| Formula | Space group | Theory | Result |
|---|---|---|---|
| AgO₂Rb | Cmcm, no. 63 | MACE-MPA-0 (machine-learned potential) | volume of the unit cell (16 atoms) 351.9 Å³ |
| AlB₅N₃P₃ | Amm2, no. 38 | r2SCAN+D3(BJ) | unit cell volume (Z = 2) 350.2 Å³; volume per atom 14.59 Å³ |
| Au2In3Sb | R3m | DFT (PBEsol) | unit cell volume (hexagonal axes) 430.8 Å³; number of atoms in the cell 18 |
| CNSiZr | P4/mmm, no. 123 | DFT (r2SCAN) | conventional cell volume 44.93 Å³; number of atoms in the cell 4 |